DFT results

r2SCAN+rVV10 with HSE06 band edges predicts that the KAlF4 (001)/GeAsSe (001) heterojunction has a band offset VBM(film) − VBM(substrate) of -2.39 eV and a band offset CBM(film) − CBM(substrate) of 5.04 eV.
r2SCAN+rVV10 gives C12H20N2O5 (P-1) a VB1–VB2 splitting of 0.00 eV.
BEEF-vdW predicts that ordered Hf0.75Zr0.25O2 (P1) (remark: doubtful) has a mh* (harmonic average over directions) of 2.590 m_e.
HSE predicts that InGa5AsSb5 (P3m1) has a calculated minimum direct band gap of 0.615 eV.
r²SCAN predicts that LaHfSbO6 (P312) (at 300 K) has an a-axis κph within one 100 nm crystallite of 4.5 W/(m·K), a lattice thermal conductivity along the b axis within a single 100 nm grain of 4.5 W/(m·K) and a grain-interior phonon thermal conductivity parallel to c at 100 nm grain size of 3.4 W/(m·K).
MACE-MPA-0 (machine-learned potential) gives Hf3ZrP4O2 (Amm2) a mean atomic volume of 26.4 A^3/atom.
HSE06+SOC gives p-type transport in tungsten trioxide (Pbcm) a thermopower S with 1e+18 carriers/cm³ at 300 K of 660 μV/K, a thermopower S with 1e+19 carriers/cm³ at 300 K of 462 μV/K, a thermopower S with 1e+20 carriers/cm³ at 300 K of 264 μV/K and a thermopower S with 1e+21 carriers/cm³ at 300 K of 90 μV/K.
r²SCAN gives a neutral V_Ge center in CaRh4Ge6 (I-42m) an E_f(VX) for the most electronegative element X of 1.30 eV and a change in net spin moment caused by a single vacancy of 0.00 μ_B.